orthorhombic Au$_{2}$O(TeO$_{3}$)$_{2}$ (space group Pba2, No. 32) by r2SCAN+rVV10 shifted to the HSE06 gap => calculated energy difference ΔE (absorption onset minus band gap) 0.59 eV, direct-transition absorption onset at α = 10 × 10⁴ cm⁻¹ 3.74 eV, direct absorption coefficient at 589 nm 0.00 per μm, ideal solar cell efficiency for a 0.5 μm thick absorber with direct absorption only 3.0 %